CoSn (P6/mmm) by r²SCAN => mean coefficient of linear thermal expansion at 100 K 7.3 ppm/K, mean coefficient of linear thermal expansion at 200 K 10.4 ppm/K, mean coefficient of linear thermal expansion at 300 K 11.2 ppm/K, mean coefficient of linear thermal expansion at 400 K 11.5 ppm/K, mean coefficient of linear thermal expansion at 500 K 11.6 ppm/K, mean coefficient of linear thermal expansion at 700 K 11.8 ppm/K
LaNi4Si (Cmmm) by PBEsol+DMFT => computed band gap 0.00 eV
SiO2 (C2221), (110) surface, ending in O over Si, from the bulk band edges by HSE06 => E_vac − E_CBM 2.82 eV; vs measured: SiO2 (phase not stated): surface electron affinity = 0.9 eV
C8H9BrF3NO (P1) by r2SCAN+rVV10 => ΔE_f -0.47 eV/atom
CaAgGa (C2/m) by r²SCAN => mean Bader charge on calcium atoms 1.39 e, mean Bader charge on silver atoms -0.83 e, mean Bader charge on gallium atoms -0.56 e
Sc3Sn (P63/mmc) by r²SCAN => magnitude of the spin contribution to the scandium magnetic moment in the presence of SOC 0.58 μ_B, net μ_spin (SOC) 2.41 μB per formula unit
Mg2HgZnS4 (P3m1), (11-20) surface plane, 4.0 Å thick film by HSE06 => surface energy γ 0.27 J m-2
clinopyroxene ZnSiO3 by r²SCAN => root-mean-square displacement of zinc atoms along a at 298 K 0.099 Å, b-axis RMS displacement of Zn at 298 K 0.100 Å, 298 K rms displacement ⟨u_c²⟩^(1/2) of zinc atoms 0.076 Å, root-mean-square displacement of silicon atoms along a at 298 K 0.068 Å, b-axis RMS displacement of Si at 298 K 0.076 Å, 298 K rms displacement ⟨u_c²⟩^(1/2) of silicon atoms 0.064 Å
Zr5Ge3 on ZnO(000-1) by r²SCAN => interfacial energy per unit area (γ_int) -2.39 J m-2
NaCl-type GdAs by r2SCAN+rVV10 => d ln M/d ln V 0.02, bulk modulus 80.1 GPa
Ca2MnWO6 (R3) by HSE06 => magnetic moment per atom 0.00 μB/atom
Zr4AuCu (Cmmm) by PBEsol => Θ_D (elastic) 276.7 K
BaCaRuInO6 (F-43m), lattice parameters set to BaCaRuAlO6 values by MVS => magnetic moment per atom 0.30 μB/atom
Bi2(SO4)3 (C2/c) by r2SCAN+SOC => spin splitting of the valence band 0.00 meV, spin-splitting parameter α of the valence band 0.00 eV Å, conduction-electron spin splitting 0.00 meV, spin-splitting strength α in the conduction band 0.00 eV Å
Ni2CoTi3(PO4)6 (P1) by r2SCAN+U => distance to the convex hull 28 meV/atom, ρ_calc 3.43 g/cc
K3Fe2Cl9 (P-3m1) by r2SCAN+U+rVV10 => DOS effective mass m_d* of the conduction band 5.8 m₀, effective DOS N_c (T = 300 K) 3.5e+20 cm^-3, gap to the next-higher conduction band in the same spin channel 0.05 eV, effective hole mass 2.5 m₀, valence-band density-of-states effective mass 7.4 m₀, effective DOS N_v (T = 300 K) 5e+20 cm^-3
MgCuAs2 (Fmmm) by r²SCAN => λ at the reflectance dip 590 nm, dip reflectance 33 %
sulvanite Cu3VS4 by r²SCAN => effective mass of electrons 2.20 m₀
Pd3Te8 (R-3) by Eliashberg theory (on r2SCAN's linear response, with PBEsol's spin-orbit correction) => γ (r2SCAN, with SOC correction if any) 20.33 mJ/(mol K²), T_c (anisotropic Eliashberg, r2SCAN, any SOC correction included) 2.3 K, electron-phonon coupling constant λ 0.65, superconducting critical temperature T_c from the isotropic Eliashberg equations 2.1 K, r2SCAN pairing gap variation over the Fermi surface, with spin-orbit correction if any 44 %, intrinsic London penetration depth from r²SCAN, with any correction for spin-orbit coupling 60 nm
Ti3N2O3 (Cmcm) by RS-DDH+SOC => computed band gap 2.62 eV
Mg2CdO3 (P-3m1), -0.8% biaxial strain in the (10-10) plane by r²SCAN => softest optical mode frequency at q = 0 (negative if unstable) 136.4 cm^-1, average lattice thermal conductivity at 300 K 11.49 W/mK, lattice thermal conductivity perpendicular to the c axis at 300 K 12.75 W/mK, average κ_L at 300 K (isotopically pure) 11.89 W/mK
La4YTe7 (Cm) by r2SCAN+rVV10 => electron occupation of the 5d subshell per lanthanum atom 1.9, electron occupation of the 4f subshell per lanthanum atom 0.2, occupied La 4f band centre relative to E_F -2.59 eV, electron occupation of the 4d subshell per yttrium atom 1.9, electron occupation of the 5s subshell per tellurium atom 1.7, occupied Te 5s band centre relative to E_F -11.70 eV
chalcopyrite ZnSiAs2 by Boltzmann equation in r2SCAN => r2SCAN BTE coherent share of κ_lat at 300 K 0.71 %, highest-to-lowest directional ratio of lattice thermal conductivity κ_l at 300 K obtained by solving the BTE with r2SCAN force constants 1.08, lattice thermal conductivity along the least conductive direction at 300 K (BTE, r2SCAN) 20.80 W/mK, r2SCAN Boltzmann-equation mean phonon linewidth relative to frequency at 300 K 0.46 %, Tr(κ_L)/3 at 300 K from DFT (r2SCAN) and the Boltzmann transport equation 21.98 W/mK; vs measured: thermal conductivity = 14 W/(m K) (298 K)
Y4Ga6Al7 (Im-3m) by r²SCAN => bare conduction-electron plasma energy E_p 4.25 eV, energy of the lowest plasmon mode 14.49 eV, localized surface plasmon resonance quality factor −ε_1/ε_2 at 633 nm 0.50, solar absorptivity of the opaque material 31 %, visible light transmittance of a 10 nm film 14 %, interband ε_2 averaged over 800–2500 nm 55